| crystal | space group | case | method | direction-averaged lattice thermal conductivity κ$_{L}$ at 300 K from dispersion-corrected r2SCAN [W/(m K)] | mean phonon Γ/ω at 300 K (r2SCAN BTE) [%] |
|---|---|---|---|---|---|
| ordered BeSe$_{0.8}$S$_{0.2}$ | P$\bar{4}$m2, no. 115 | temperature: 300 | Boltzmann equation in r2SCAN+rVV10 | 63.0 | 0.21 |